barium iron oxide (Ba3Fe2O7) (I4/mmm) | r²SCAN+U | mean Bader effective charge QB of Ba 1.56 e | mean Bader effective charge QB of Fe 1.92 e | mean Bader effective charge QB of O -1.22 e
a-GeSiTeSe (atomic ratio Ge:Si:Te:Se = 20:30:19:31) | r²SCAN+rVV10 (remark: a learned potential made the glass) | harmonic specific heat at 100 K 0.210 J/g·K | harmonic specific heat at 150 K 0.258 J/g·K | harmonic specific heat at 200 K 0.287 J/g·K | harmonic specific heat at 250 K 0.305 J/g·K | harmonic specific heat at room temperature 0.316 J/g·K | harmonic specific heat at 400 K 0.329 J/g·K
R-3m KPrS2(10-14) on Pbcn Rh2S3(100) | r²SCAN+rVV10 | work of interfacial separation 1.09 J/m² | shortest interfacial contact distance 2.53 angstrom | interfacial dipole -1.51 eV
ordered HgTe0.5Se0.25S0.25 (I-42m) | HSE06 + SOC | intrinsic carrier conc. (T = 300 K) 1.1e+18 per cm³ | intrinsic carrier conc. (T = 600 K) 4.3e+18 per cm³ | intrinsic carrier conc. (T = 900 K) 9.8e+18 per cm³
yttrium gallium germanide (Y5Ga2Ge) (I4/mcm) | r²SCAN | interband ε2 at 3 eV 8.2 | interband ε2 at 5 eV 8.1
Cmcm CrB(111) on R-3m KPrTe2(0001) | r²SCAN+rVV10 (remark: this method failed a lab check: work of separation) | work of interfacial separation 0.404 J/m²
sodium lithium rhodium chloride (Na2LiRhCl6) (R3), ε_[0001] = +1.6%, uniaxial | MACE-MPA-0 (machine-learned potential) | strain-induced change in total energy 0.500 meV/atom | uniaxial stress σ (positive in tension) 0.379 GPa
Pt5PdGe2Si (Cm), v_Pt[0] defect (site 1 of 3), 27-atom host supercell, chemical potentials taken from the elemental phases | N12 (remark: doubtful: it includes the strain energy of another functional's geometry) | defect formation enthalpy ΔHf 1.05 eV